First-principles data

formula; symmetry; case; functional; remark; result
beta-silicon nitride; -; complex of a C atom occupying a N lattice site and O in an interstitial position; HSE; -; "transition level above valence band (+2/+1) 0.60 eV; transition level below conduction band (+2/+1) 5.17 eV; transition level above valence band (+1/0) 1.29 eV; transition level below conduction band (+1/0) 4.49 eV; transition level above valence band (0/-1) 1.43 eV; transition level below conduction band (0/-1) 4.35 eV"
ordered In0.25Ga0.75N; Cm; Si atom occupying a Ga lattice site, crystallographic site 2a located at 0.5, 0, 0.5; HSE; further charges may be stable; "transition level above valence band (+1/0) 2.16 eV; transition level below conduction band (+1/0) 0.02 eV"